Calculated properties

| Formula | Space group | Method | Result |
|---|---|---|---|
| BaSr2Ga4O9 | R32 | PBEsol | cell volume (hexagonal axes) 585.1 Å³; number of formula units Z 3 |
| monoclinic Hf$_5$S | C2/m | GAM | unit cell volume 254.3 Å³; number of formula units Z 2 |
| orthorhombic NaTh$_2$Te$_6$ | Immm | r2SCAN+rVV10 | cell volume V (Z = 2) 609.1 Å³ |
| ScTi8N11 | C2/m | r2SCAN | cell volume V (40 atoms) 420.8 Å³ |